Simulation summary

Task: estimate the r²SCAN result for Ti5NbIn4 in P4/mmm, tetragonal.
Answer: electric field gradient Vzz at Nb 7.30 ×10²¹ V/m², EFG asymmetry (Nb) 0.00, magnitude of e²qQ/h at the Nb site 56.5 MHz and max. NQR freq. (Nb) 9.42 MHz

Q: What does r²SCAN+U give for Ca2TiTaO6 in C2/m, monoclinic?
A: The cell volume per atom is 12.0 Å³/atom.

Task: estimate the r²SCAN result for the (Mg_{Zn}–F_{i}) defect complex in InGaZnO4 in P2/m, monoclinic (modeled as an ordered alloy) (remark: Mg_Zn–F_i can rearrange into a lower defect; F_i can rearrange into a lower defect).
Answer: binding energy for Mg_{Zn}^0 + F_{i}^0 → (Mg_{Zn}-F_{i})^0 (positive means attraction) 0.28 eV and binding energy for Mg_{Zn}^0 + F_{i}^-1 → (Mg_{Zn}-F_{i})^-1 (positive means attraction) 0.31 eV

Task: estimate the r²SCAN result for SrCaPd2Al4 in Amm2, orthorhombic.
Answer: Sr 4d projected DOS at the Fermi level (states/eV per Sr atom) 0.45, Ca 3d projected DOS at the Fermi level (states/eV per Ca atom) 0.35, Pd 4d projected DOS at the Fermi level (states/eV per Pd atom) 0.13 and Al 3p projected DOS at the Fermi level (states/eV per Al atom) 0.43

Task: estimate the r²SCAN result for ScNbPd2Sn2 in Pmn21.
Answer: specific heat at constant volume at 298 K 0.241 J/g·K

Task: estimate the r²SCAN result for AgAu3Zn8 in Fmmm, orthorhombic.
Answer: Ag 4d projected DOS at the Fermi level (states/eV per Ag atom) 0.032, Au 5d projected DOS at the Fermi level (states/eV per Au atom) 0.053 and Zn 3d projected DOS at the Fermi level (states/eV per Zn atom) 0.006

Task: estimate the r²SCAN result for Rh2Cu3Zn3 in Pmmm, orthorhombic.
Answer: D(EF) 0.26 per eV per atom

Task: estimate the r²SCAN result for Na2Mg(CO3)2 in R-3, rhombohedral.
Answer: total (electronic + ionic) dielectric constant 6.7

Q: What does r²SCAN+rVV10 give for BaAu2SiS4 in I222, orthorhombic?
A: The bulk-to-shear modulus ratio is 3.10, the longitudinal sound velocity is 3.06 km/s, the transverse acoustic velocity is 1.45 km/s, the mean sound speed is 1.63 km/s, the Debye characteristic temperature is 169 K and the lower limit of lattice thermal conductivity is 0.40 W m⁻¹ K⁻¹.

Q: What does r²SCAN+D3(BJ)-ATM give for Rb3ScAl2Sb3H3 in R3, rhombohedral?
A: The average electronic part of the relative permittivity is 6.108 and the orientationally averaged refractive index in the long-wavelength limit is 2.471.

Q: What does r²SCAN give for Mg2PdCuGa4 in Amm2, orthorhombic?
A: The Pd 4d projected DOS at the Fermi level (states/eV per Pd atom) is 0.13, the Cu 3d projected DOS at the Fermi level (states/eV per Cu atom) is 0.069, the Ga 4s projected DOS at the Fermi level (states/eV per Ga atom) is 0.058 and the Ga 4p projected DOS at the Fermi level (states/eV per Ga atom) is 0.28.

Q: What does BEEF-vdW give for Ti3Si4C7 in R3m, rhombohedral?
A: The direction-averaged hole mass mh (harmonic mean) is 0.769 m_e, the arithmetic mean of the Voigt and Reuss shear moduli is 72.04 GPa, the VRH-averaged elastic modulus E is 190.9 GPa, the second-order elastic constant C11 is 352.5 GPa and the second-order elastic constant C12 is 101.1 GPa.